V$_{7}$Cr [I4/mmm, tetragonal] by PBEsol+DMFT -> Sommerfeld parameter γ 38.984 mJ/(mol K²)
Sc$_{2}$NiAl [Pmm2, orthorhombic] by PBEsol+DMFT -> Sommerfeld parameter γ 5.008 mJ/(mol K²)
CoIn2Ni9 [P4/mmm] by PBEsol+DMFT -> Sommerfeld parameter γ 137.3 mJ/(mol K²)
Mo3Pt12Al [P4/mmm] by PBEsol+DMFT -> Sommerfeld parameter γ 82.22 mJ/(mol K²)
1T-VSe2 [P-3m1], -2% uniaxial strain along [0001] by PBEsol+DMFT -> Sommerfeld parameter γ 12.441 mJ/(mol K²)
CoFe2Se4 [C2/m] by PBEsol+DMFT -> Sommerfeld parameter γ 34.006 mJ/(mol K²)
CoRh2S4 [Fd-3m] by PBEsol+DMFT -> Sommerfeld parameter γ 10.479 mJ/(mol K²)
GeTiSe$_{3}$ [R$\bar{3}$, rhombohedral], at 4.5 GPa by PBEsol+DMFT -> Sommerfeld parameter γ 9.040 mJ/(mol K²)
Lu$_{2}$PdAg [P4/mmm, tetragonal] by PBEsol+DMFT -> Sommerfeld parameter γ 6.012 mJ/(mol K²)
CoPt$_{4}$ [I4/mmm, tetragonal], biaxial ε$_{∥}$ = +1.6%, (001) plane by PBEsol+DMFT -> Sommerfeld parameter γ 61.60 mJ/(mol K²)
Fe2Ge, (10-10) film, about 11 Å thick, with Co for the outermost Fe by PBEsol+DMFT -> Sommerfeld parameter γ 73.59 mJ/(mol K²)
La$_{2}$Rh$_{3}$Ge [R$\bar{3}$m, rhombohedral] by PBEsol+DMFT -> Sommerfeld parameter γ 7.638 mJ/(mol K²)